Calculated properties

crystal	space group	theory	result
orthorhombic CoNi14Pt	Amm2	DFT-r2SCAN	DOS at EF with SOC 1.13 per eV per atom; SOC-corrected cohesive energy 4.60 eV atom⁻¹
ScAuZn3	Imm2	DFT-r2SCAN	DOS at EF with SOC 0.35 per eV per atom
monoclinic Ta2Ni3Pt2	C2/m	DFT-r2SCAN	DOS at EF with SOC 0.46 per eV per atom; SOC-corrected cohesive energy 6.11 eV atom⁻¹
Sc8As3Te4S	R-3m	DFT-r2SCAN	DOS at EF with SOC 0.44 per eV per atom
monoclinic Ba3PtGa2	C2/c	DFT-r2SCAN	DOS at EF with SOC 0.45 per eV per atom
MnPt12Cu3	P4/mmm	DFT-r2SCAN	DOS at EF with SOC 0.82 per eV per atom; SOC-corrected cohesive energy 5.01 eV atom⁻¹
WFe2B4	Immm	DFT-r2SCAN	DOS at EF with SOC 0.31 per eV per atom; SOC-corrected cohesive energy 6.18 eV atom⁻¹
monoclinic Ba2PtRhO6	C2/m	DFT-r2SCAN	DOS at EF with SOC 0.38 per eV per atom
tetragonal HfZrCu	P4/mmm	DFT-r2SCAN	DOS at EF with SOC 0.48 per eV per atom; SOC-corrected cohesive energy 5.31 eV atom⁻¹
Sc4AuCBi	Cmcm	DFT-r2SCAN	DOS at EF with SOC 0.48 per eV per atom
monoclinic Y6Sb5S	C2/m	r²SCAN+rVV10	DOS at EF with SOC 0.19 per eV per atom
monoclinic Sc6Sb5Te	C2/m	r²SCAN+rVV10	DOS at EF with SOC 0.23 per eV per atom
monoclinic Mg8SnBi2	C2/m	DFT-r2SCAN	DOS at EF with SOC 0.37 per eV per atom
tetragonal WPt14Cu	P4/mmm	DFT-r2SCAN	DOS at EF with SOC 1.01 per eV per atom; SOC-corrected cohesive energy 5.34 eV atom⁻¹
Li4RhIrGa2	P-4m2	DFT-r2SCAN	DOS at EF with SOC 0.30 per eV per atom
PtO	P42/mmc	DFT-r2SCAN	DOS at EF with SOC 0.10 per eV per atom; SOC-corrected cohesive energy 4.38 eV atom⁻¹